Formula, Space group, Method, Result
NiSi2Se5F, P1, r2SCAN+rVV10, volume of the unit cell (72 atoms) 1729 Å³; volume per atom 24.01 Å³
Ni₂SrAs₂, "I4/mmm, #139", vdW-DF3-opt1, volume of the unit cell (10 atoms) 174.6 Å³
LaScAl2O6, P4/mmm, SevenNet-l3i5 (machine-learned potential), volume of the unit cell 103.5 Å³; number of atoms in the cell 10
SnHfSrS₅, "Cmc2₁, #36", r2SCAN, volume of the unit cell 751.4 Å³; number of formula units Z 4
Ta3N5, Cmcm, HSE06, volume of the unit cell (Z = 4) 407.0 Å³; volume per atom 12.72 Å³
GaFe₂Ti, "P4/mmm, #123", rVV10, volume of the unit cell 50.26 Å³; number of formula units Z 1
MgGe₂SiO₅, "P3m1, #156", r2SCAN+rVV10, volume of the unit cell 116.7 Å³; number of atoms in the cell 9
InPt, "Pm3̄m, #221", r2SCAN, volume of the unit cell (2 atoms) 35.38 Å³; volume per atom 17.69 Å³